SrCu(HF2)F4 (P-1) was studied in r²SCAN, where its r2SCAN gap without the coupling equals 1.85 eV.

Within r²SCAN, CuFeRh4Se8 (F-43m) is found to have a bulk modulus of 96 GPa.

Within r2SCAN+rVV10, Tl4MgU3Te8 (R-3m) is found to have a sizes of spin moments (with spin-orbit coupling, U) of 2.43 μB and a net spin moment (with spin-orbit coupling) of 7.70 μB per formula unit.

Within r2SCAN+D3(BJ), Ta2HfSnSe8 (C2/m) is found to have a density of 7.237 g/cm³, a mean distance to the nearest neighbour of 2.604 Å, a lattice constant a of 12.20 Å, a lattice constant b of 7.400 Å, a lattice constant c of 8.877 Å and a β of the conventional cell of 132.3 °.

Within BLYP, NbIr (P2/m) is found to have a density of states within about 0.2 eV of the Fermi level of 0.984 states/eV per atom.

LiCaBi (Pnma) was studied in r2SCAN+rVV10, where its volume equals 25.6 Å³/atom.

Within r²SCAN, RbURuO6 (Imma) is found to have a mean electron mass of 3.40 m_e.

BeAlF5 (C2/c) was studied in r²SCAN (remark: without LO-TO splitting), where its top optical phonon equals 879 cm-1.

VGaAsO (P4/nmm) was studied in r²SCAN, where its quadrupole coupling size (Ga) equals 8.86 MHz, its highest NQR line (Ga) equals 4.43 MHz, its field gradient Vzz (As) equals -5.82 ×10²¹ V/m², its field gradient's asymmetry (As) equals 0.17, its quadrupole coupling size (As) equals 43.8 MHz and its highest NQR line (As) equals 22.0 MHz.

Measurements on Na (Im-3m) find a transverse speed of sound of 1620 m/s and a Debye temperature of 159 K (calorimetric, specific heat). Measurements on Na (bcc, Im-3m) find a longitudinal speed of sound of 3200 m/s. Within r²SCAN, 9R Na (remark: metallic, and in good metals electrons carry most of the heat) is found to have a bulk over shear modulus of 2.77, a longitudinal sound speed of 3.35 km/s, a transverse sound speed of 1.65 km/s, a mean sound speed of 1.86 km/s, a Debye temperature of 165 K and a minimum lattice thermal conductivity of 0.33 W/(m K).

Within r²SCAN, Fe2RhCu (P4/mmm) is found to have a volume of 12.5 Å³/atom.

TlCuO2 (P63/mmc) was studied in GGA-PBEsol, where its volume equals 15.3 Å³/atom.

Mg2TaMoO6 (R3) was studied in r2SCAN+U, where its shear modulus equals 93.9 GPa, its Young's modulus equals 241 GPa, its Poisson ratio equals 0.28, its density equals 6.30 g/cm³, its hydrostatic bulk modulus equals 183 GPa and its universal anisotropy index equals 0.23.

A Sb(Pb) center in CaPbF6 (Fm-3m) (equilibrated with the crystal's decomposition phases) was studied in r2SCAN with HSE06 band edges (remark: further charges may be stable), where its formation energy with Fermi level in mid gap equals -0.03 eV.

As measured, Cs2NaLaCl6 (elpasolite, Fm-3m) has a density of 3.26 g/cm³ (single crystal, Ce-doped). Within r2SCAN+rVV10, Cs2NaLaCl6 (C2/m) is found to have an energy above hull of 16 meV/atom, a cohesive energy of 4.01 eV/atom and a density of 3.30 g/cm³.

Within HSE, the (11-22) facet of paralstonite BaCa(CO3)2 (outermost layer O, subsurface 2 O, O, O and CaC, from the bulk band edges) is found to have a surface electron affinity of 0.80 eV.

Within r2SCAN+U, LaMoO4 (C2/c) is found to have an isochoric specific heat at 298 K of 0.394 J/(g K).

Sc3ZrCo2 (Pmc21) was studied in r²SCAN, where its absorption of a small sphere in water (400 to 700 nm) equals 12 μm²/μm³ and its absorption of a small sphere in water (700 to 1350 nm) equals 5.4 μm²/μm³.

ScHfNi (Pnma) was studied in r²SCAN, where its states at the Fermi level equals 0.58 per eV per atom.

Ba2ZnGe2OS6 (P-421m) was studied in r²SCAN, where its mean on site force constant (Ba) equals 76 N/m, its mean on site force constant (Zn) equals 102 N/m, its mean on site force constant (Ge) equals 309 N/m, its mean on site force constant (O) equals 196 N/m and its mean on site force constant (S) equals 130 N/m.

Within r²SCAN, CuIn3P2S2 (P-4m2) (evaluated at temperature T = 300 K) is found to have a cubic forces at classical thermal displacements percent of harmonic of 20, a four phonon percent of heat carrying phonons scattering of 19 and a tunnelling percent of conductivity of 1.

P-type carriers in K2Al2O3F2 (C2/m) was studied in HSE06 + spin-orbit coupling, where its highest power factor over relaxation time (300 K) equals 10 ×10¹⁰ W/(m K² s), its highest power factor over relaxation time (600 K) equals 16 ×10¹⁰ W/(m K² s) and its highest power factor over relaxation time (900 K) equals 17 ×10¹⁰ W/(m K² s).

Within r²SCAN, amorphous Fe–Si–B alloy (71 at.% Fe, 8 at.% Si and 21 at.% B) (remark: a learned potential made the glass) is found to have a density of 7.015 g/cm³, a mean coordination of 11.95, a mean bond length of 2.455 Å and a formation energy of -0.022 eV/atom.

Within HSE, BaAu2SnTe3Se (P1) is found to have a calculated smallest direct gap of 0.391 eV.